Simulation summary

We ran r²SCAN on TaMo$_6$ in C2/m and found that its 5d orbital population per Ta atom (occupied states) is 3.9, its band center ε_5d − E$_F$ of occupied Ta states is -2.64 eV, its 4d orbital population per Mo atom (occupied states) is 5.2 and its band center ε_4d − E$_F$ of occupied Mo states is -2.79 eV.
When GdZn3 in Cmcm is calculated with r²SCAN, the 5d orbital population per Gd atom (occupied states) is 3.0, the band center ε_5d − E$_F$ of occupied Gd states is -2.09 eV, the 4f orbital population per Gd atom (occupied states) is 7.1, the band center ε_4f − E$_F$ of occupied Gd states is -5.34 eV, the 3d orbital population per Zn atom (occupied states) is 9.9 and the band center ε_3d − E$_F$ of occupied Zn states is -7.36 eV.
We ran r²SCAN on Ca$_2$Ag$_9$Zn$_3$ in C222 and found that its 4d orbital population per Ag atom (occupied states) is 9.9, its band center ε_4d − E$_F$ of occupied Ag states is -5.12 eV, its 3d orbital population per Zn atom (occupied states) is 10 and its band center ε_3d − E$_F$ of occupied Zn states is -7.55 eV.
When Na$_2$TlCeBr$_6$ in R3 is calculated with r2SCAN+U, the 4p orbital population per Br atom (occupied states) is 5.5 and the bromine 4p band centre (filled states only, valence band top at zero) is -2.20 eV.
We ran r²SCAN on InSbO$_4$ in I4$_1$md and found that its 5p orbital population per Sb atom (occupied states) is 1.1, its antimony 5p band centre (filled states only, valence band top at zero) is -4.71 eV, its 2p orbital population per O atom (occupied states) is 5.0 and its oxygen 2p band centre (filled states only, valence band top at zero) is -2.47 eV.
We ran r²SCAN on Sc2Ga2Al in P4/mbm and found that its 3p orbital population per Al atom (occupied states) is 2.3 and its band center ε_3p − E$_F$ of occupied Al states is -3.06 eV.
We ran r2SCAN+rVV10 on Ba$_2$Au$_4$InBi$_3$ in P$\bar{4}$m2 and found that its 5p orbital population per In atom (occupied states) is 2.3, its band center ε_5p − E$_F$ of occupied In states is -2.74 eV, its 6s orbital population per Bi atom (occupied states) is 1.8, its band center ε_6s − E$_F$ of occupied Bi states is -11.20 eV, its 6p orbital population per Bi atom (occupied states) is 3.8 and its band center ε_6p − E$_F$ of occupied Bi states is -3.12 eV.
When CsTlY$_2$S$_4$ in P$\bar{6}$m2 is calculated with r2SCAN+rVV10, the 3p orbital population per S atom (occupied states) is 4.8 and the sulfur 3p band centre (filled states only, valence band top at zero) is -2.00 eV.
When Li$_2$LaPuO$_2$Se$_2$ in P4mm is calculated with r²SCAN, the 5f orbital population per Pu atom (occupied states) is 5.2, the plutonium 5f band centre (filled states only, valence band top at zero) is -0.70 eV, the 2p orbital population per O atom (occupied states) is 4.7, the oxygen 2p band centre (filled states only, valence band top at zero) is -4.33 eV, the 4p orbital population per Se atom (occupied states) is 5.0 and the selenium 4p band centre (filled states only, valence band top at zero) is -2.96 eV.
We ran r2SCAN+rVV10 on Y$_8$BiSb$_5$ in I$\bar{4}$ and found that its 4d orbital population per Y atom (occupied states) is 2.1, its band center ε_4d − E$_F$ of occupied Y states is -2.43 eV, its 6s orbital population per Bi atom (occupied states) is 1.6, its band center ε_6s − E$_F$ of occupied Bi states is -11.58 eV, its 6p orbital population per Bi atom (occupied states) is 3.8 and its band center ε_6p − E$_F$ of occupied Bi states is -3.02 eV.
When Ca2Fe2O5 in Ima2 is calculated with r2SCAN+U, the 3d orbital population per Fe atom (occupied states) is 5.7, the iron 3d band centre (filled states only, valence band top at zero) is -5.86 eV, the 2p orbital population per O atom (occupied states) is 5.3 and the oxygen 2p band centre (filled states only, valence band top at zero) is -3.06 eV.
We ran r²SCAN on ThCr2Si2-type LaNi$_2$As$_2$ and found that its 5d orbital population per La atom (occupied states) is 2.3, its 4f orbital population per La atom (occupied states) is 0.2, its band center ε_4f − E$_F$ of occupied La states is -2.03 eV, its 3d orbital population per Ni atom (occupied states) is 8.9, its band center ε_3d − E$_F$ of occupied Ni states is -2.03 eV and its 4s orbital population per As atom (occupied states) is 1.6.
We ran r²SCAN on ZnGa$_5$Al in P4/mmm and found that its 3d orbital population per Zn atom (occupied states) is 9.9, its band center ε_3d − E$_F$ of occupied Zn states is -7.83 eV, its 4s orbital population per Ga atom (occupied states) is 1.2, its band center ε_4s − E$_F$ of occupied Ga states is -5.67 eV, its 4p orbital population per Ga atom (occupied states) is 2.1 and its band center ε_4p − E$_F$ of occupied Ga states is -4.21 eV.
When SmAuAs$_2$ in Cmce is calculated with r²SCAN, the 5d orbital population per Sm atom (occupied states) is 2.2, the 5d orbital population per Au atom (occupied states) is 9.7, the band center ε_5d − E$_F$ of occupied Au states is -4.56 eV, the 4s orbital population per As atom (occupied states) is 1.6, the band center ε_4s − E$_F$ of occupied As states is -10.92 eV and the 4p orbital population per As atom (occupied states) is 3.6.
We ran r²SCAN on FeAsTe in P21 and found that its 3d orbital population per Fe atom (occupied states) is 7.1, its iron 3d band centre (filled states only, valence band top at zero) is -1.26 eV, its 4s orbital population per As atom (occupied states) is 1.7, its arsenic 4s band centre (filled states only, valence band top at zero) is -10.69 eV, its 4p orbital population per As atom (occupied states) is 3.5 and its arsenic 4p band centre (filled states only, valence band top at zero) is -3.12 eV.
We ran r²SCAN on Ca$_2$RhB$_{10}$ in Pbam and found that its 4d orbital population per Rh atom (occupied states) is 8.1, its band center ε_4d − E$_F$ of occupied Rh states is -2.68 eV, its 2p orbital population per B atom (occupied states) is 2.6 and its band center ε_2p − E$_F$ of occupied B states is -4.13 eV.